DFT-r2SCAN gives AgAu2Zn6 in C2/m a states at the Fermi level of 0.28 per eV per atom.
r2SCAN+U+rVV10 predicts that monoclinic CuIBr in #14 has a states at the Fermi level of 0.64 per eV per atom.
DFT-r2SCAN predicts that tetragonal V2Ni9Cu in #123 has a states at the Fermi level of 0.51 per eV per atom.
DFT-r2SCAN predicts that tetragonal Pd2Pt3Ag in #123 has a states at the Fermi level of 1.13 per eV per atom.
DFT-r2SCAN predicts that orthorhombic Ti6MnRh5 in #65 has a states at the Fermi level of 0.99 per eV per atom.
DFT-r2SCAN gives rhombohedral MnCu6Au12 in #148 a states at the Fermi level of 0.26 per eV per atom.
DFT-r2SCAN predicts that cubic ScMgZrAl in #216 has a states at the Fermi level of 0.58 per eV per atom.
r2SCAN+rVV10 predicts that monoclinic Sr2Zn2Bi3 in #12 has a states at the Fermi level of 0.034 per eV per atom.
DFT-r2SCAN gives monoclinic Y3PtGe3 in #12 a states at the Fermi level of 0.49 per eV per atom.
DFT-r2SCAN gives tetragonal Ta4Nb4Rh in #139 a states at the Fermi level of 0.85 per eV per atom.
DFT-r2SCAN predicts that orthorhombic CaMgNi in #62 has a states at the Fermi level of 0.45 per eV per atom.
DFT-r2SCAN predicts that MgHfNb2N4 in P2/m has a states at the Fermi level of 0.34 per eV per atom.
DFT-r2SCAN predicts that Ti5NbCo6 in Immm has a states at the Fermi level of 0.68 per eV per atom.
DFT-r2SCAN gives tetragonal Zr3Ni2Ru in #123 a states at the Fermi level of 0.77 per eV per atom.
DFT-r2SCAN gives tetragonal Ba2Pt4InSb3 in #115 a states at the Fermi level of 0.54 per eV per atom.
DFT-r2SCAN predicts that trigonal BaGa2H2 in #164 has a states at the Fermi level of 0.038 per eV per atom.
DFT-r2SCAN predicts that orthorhombic BaSrPdAu in #38 has a states at the Fermi level of 0.44 per eV per atom.
DFT-r2SCAN gives CoBiSb in Pmn21 a states at the Fermi level of 0.33 per eV per atom.
DFT-r2SCAN predicts that Nb6MoRh in I4/mmm has a states at the Fermi level of 0.63 per eV per atom.
DFT-r2SCAN gives Nb12ZnAl3 in Pmmm a states at the Fermi level of 1.27 per eV per atom.
DFT-r2SCAN predicts that orthorhombic HfTa2Ga in #63 has a states at the Fermi level of 0.83 per eV per atom.
DFT-r2SCAN gives tetragonal BaPdAuSn2 in #129 a states at the Fermi level of 0.48 per eV per atom.
DFT-r2SCAN gives tetragonal Ti5Ni4P4 in #87 a states at the Fermi level of 0.74 per eV per atom.
DFT-r2SCAN gives tetragonal NbP in #109 a states at the Fermi level of 0.054 per eV per atom.
DFT-r2SCAN gives MgNi6Sb in Pmm2 a states at the Fermi level of 0.67 per eV per atom.
DFT-r2SCAN predicts that Ca2Pt4SnGe3 in P-4m2 has a states at the Fermi level of 0.42 per eV per atom.
DFT-r2SCAN gives monoclinic CaSn3O(PO4)3 in #11 a states at the Fermi level of 0.051 per eV per atom.
DFT-r2SCAN gives Hf2Zn2Ga in C2/m a states at the Fermi level of 0.36 per eV per atom.
DFT-r2SCAN gives triclinic Pd3Ag5Au2 in #2 a states at the Fermi level of 0.29 per eV per atom.
DFT-r2SCAN gives orthorhombic Ca2CuSn6 in #38 a states at the Fermi level of 0.34 per eV per atom.
r2SCAN+rVV10 predicts that RbMnUSe3 in Cmcm has a states at the Fermi level of 0.20 per eV per atom.
DFT-r2SCAN predicts that tetragonal Pd4Au3Bi in #139 has a states at the Fermi level of 0.38 per eV per atom.